{"formula": "Ba2Nd2Co4O11", "sg": "Pmmm", "xc": "DFT-r2SCAN", "minimum Co–O interatomic distance [Å]": 1.84, "minimum Nd–O interatomic distance [Å]": 2.53, "minimum Ba–O interatomic distance [Å]": 2.77}
{"formula": "Fr₂NaCmI₆", "sg": "Fm3̄m, #225", "xc": "r²SCAN+rVV10", "E_VBM − E_VBM(opposite spin) [eV]": 0.00, "CBM offset between the two spin channels [eV]": 0.73}
{"formula": "nevskite (BiSe)", "case": "neutral missing Se atom, 2d site at (1/3, 2/3, 0.06), Se-rich limit", "xc": "r²SCAN+rVV10", "defect formation energy [eV]": 2.0}
{"formula": "AmBO₃", "sg": "Pnma, #62", "xc": "DFT-HSE06", "calculated direct band gap [eV]": 3.46}
{"formula": "Hf5MnZn4", "sg": "P4/mmm", "xc": "DFT-r2SCAN", "net spin moment [μB per atom]": 0.0}
{"formula": "TcRb₃F₈", "sg": "P6₃mc, #186", "xc": "DFT-r2SCAN", "distance to the convex hull [meV atom⁻¹]": 1, "cohesive energy E_c [eV per atom]": 4.04, "theoretical density [g/cc]": 4.07}
{"formula": "Al₂GaRuSc₃Ge₂", "sg": "Amm2, #38", "xc": "DFT-PBEsol", "ΔH_f [eV per atom]": -0.8}
{"formula": "zinc-blende ZnSe", "sg": "F-43m", "case": "interstitial Zn", "xc": "r²SCAN with HSE06 band edges", "remark": "further charges may be stable", "FWHM at 300 K of the luminescence from hole capture by a centre of charge 0 [eV]": 0.29}
{"formula": "Zn3Hg3SeTe5", "sg": "Pmm2", "xc": "DFT-r2SCAN", "remark": "without LO-TO splitting", "highest Γ-point phonon frequency [cm-1]": 188}
{"formula": "Ni₅Mg₂P₃", "sg": "Cmc2₁, #36", "xc": "DFT-r2SCAN", "ħω_p [eV]": 2.78, "rms Fermi velocity ⟨v_F²⟩^(1/2) [×10⁵ m/s]": 2.65, "λ × ρ_0 [×10⁻¹⁶ Ω m²]": 18.9, "smallest intraband plasma frequency [eV]": 1.70, "ħω_p (max) [eV]": 3.86, "ρλ product along the best axis [×10⁻¹⁶ Ω m²]": 10.5}
{"formula": "NiCs₂F₅", "sg": "P4/mmm, #123", "xc": "MACE-MPA-0+D3(BJ) (machine-learned potential)", "remark": "doubtful: it relaxed to a cell whose proportions differ from the given one's by over 8%", "compression modulus [GPa]": 25}
{"formula": "KTmSnCl6", "sg": "P312", "xc": "r²SCAN+rVV10", "electron density-of-states effective mass [m0]": 2.4, "electron effective density of states (Nc) at 300 K [cm^-3]": 9.3e+19, "spacing of the two lowest CBs [eV]": 0.40, "hole effective mass m_p* [m0]": 5.7, "hole density-of-states effective mass [m0]": 7.2, "300 K effective density of valence-band states N_V [cm^-3]": 4.9e+20}
{"formula": "CoLa₂F₈", "sg": "C2/m, #12", "xc": "r²SCAN+U", "rigidity modulus [GPa]": 23.9, "Young's modulus [GPa]": 65.4, "ν": 0.37, "theoretical density [g/cc]": 4.83, "hydrostatic bulk modulus [GPa]": 82.8, "universal anisotropy index A^U": 12}
{"formula": "Ge₃C₂ (110)", "sg": "Imm2, #44", "case": "slab thickness = 8.1 Å", "xc": "DFT-PBEsol", "valence band maximum below the vacuum level [eV]": 4.6}
{"formula": "Zr₃Mg", "sg": "P6₃/mmc, #194", "xc": "r²SCAN+SOC", "remark": "doubtful: the average over energy may be far from the value at the Fermi level itself, and can even change the other way", "electronic density of states near the Fermi level (within about 0.2 eV) [states/eV per atom]": 1.246}
{"formula": "MoNb₂ (101)", "sg": "I4/mmm, #139", "xc": "DFT-r2SCAN", "specific surface energy [J m-2]": 2.8}
{"formula": "BaSr7CoFe7O24", "sg": "R3m", "xc": "r²SCAN+U", "mean atomic volume [A^3/atom]": 12}
{"formula": "AuTiZrN", "sg": "Cmcm, #63", "xc": "DFT-r2SCAN", "minimum Ti–N interatomic distance [Å]": 2.08, "minimum Zr–N interatomic distance [Å]": 2.24, "closest Au–Au contact distance [Å]": 2.75}
{"formula": "Zn₅Ir₂Sr", "sg": "Immm, #71", "xc": "DFT-r2SCAN", "ρλ figure of merit along the worst transport axis [×10⁻¹⁶ Ω m²]": 20.4}
{"formula": "MnFe3", "sg": "P63/mmc", "xc": "DFT-r2SCAN", "Re ε_r at 633 nm wavelength": 1.6, "absorptive part ε_2 of the complex permittivity for 633 nm light": 33}
{"formula": "CuFe2GaTe4", "sg": "I-42m", "xc": "DFT-HSE06", "calculated energy gap [eV]": 1.8}
{"formula": "PdRuNb", "sg": "C2/m, #12", "xc": "DFT-r2SCAN", "absolute value of eQV_zz/h at the ruthenium nucleus [MHz]": 98.9, "frequency of the uppermost Ru NQR line [MHz]": 29.6}
{"formula": "MgNb2O6", "sg": "P42/mnm", "case": "electrons", "xc": "HSE06+SOC", "thermopower at 900 K for a doping level of 1e+18 cm⁻³ [uV/K]": -761, "thermopower at 900 K for a doping level of 1e+19 cm⁻³ [uV/K]": -563, "thermopower at 900 K for a doping level of 1e+20 cm⁻³ [uV/K]": -364, "thermopower at 900 K for a doping level of 1e+21 cm⁻³ [uV/K]": -167}
{"formula": "Zn₃Zr₂ (001)", "sg": "Cmcm, #63", "case": "slab thickness = 4.2 Å", "xc": "DFT-PBEsol", "electronic density of states near the Fermi level (within about 0.2 eV) [states/eV per atom]": 1.162}